Computed values

Q: What does DFT (PBEsol) give for wurtzite ZnTe (P6_3mc) ((0001)-plane biaxial strain: -3.6%, cell clamped out of plane)?
A: The mean distance to the nearest neighbour is 2.562 Å, the shortest distance from Te to its first shell of neighbours is 2.562 Å and the longest distance from Te to its first shell of neighbours is 2.580 Å.